Calculated properties

Within r2SCAN+rVV10 with HSE06 band edges, the point defect S(Hg) in ordered Hg0.75Zn0.25S (P-43m) (growth conditions most conducive to defect formation) is found to have a defect formation energy at mid-gap of 1.53 eV.
The point defect Eu(Zn) in ZnMg2S3 (Cc) (growth conditions most conducive to defect formation) was studied in r2SCAN with HSE06 band edges, where its defect formation energy at mid-gap equals 1.44 eV.
S on Cl's site in ICl3 (P21/c) (site 4e at 0.29 0.08 0.32, in equilibrium with the phases into which the crystal would decompose) was studied in r2SCAN+rVV10 with HSE06 band edges, where its defect formation energy at mid-gap equals 2.78 eV.
Within r2SCAN+rVV10 with HSE06 band edges, Mg on Sn's site in Mg2SnSiAs4 (I-4) (in the growth that favours it most) (remark: further charges may be stable) is found to have a defect formation energy at mid-gap of 1.20 eV.
The point defect H(i) in CaIn2O4 (calcium indate) (Fd-3m) (growth conditions most conducive to defect formation) was studied in r2SCAN with HSE06 band edges, where its defect formation energy at mid-gap equals 0.33 eV.
The point defect I(Te) in pyrite-type magnesium ditelluride (growth conditions most conducive to defect formation) was studied in r2SCAN+rVV10 with HSE06 band edges, where its defect formation energy at mid-gap equals 1.25 eV.
The point defect S(N) in Hf2N2S (Immm) (growth conditions most conducive to defect formation) was studied in r2SCAN with HSE06 band edges, where its defect formation energy at mid-gap equals 0.93 eV.
Within r2SCAN+rVV10 with HSE06 band edges, the point defect Cl(S) in orthorhombic germanium disulfide (16b (0.09 0.27 0.41), allowed μi giving the lowest defect E_form) is found to have a defect formation energy at mid-gap of 0.94 eV.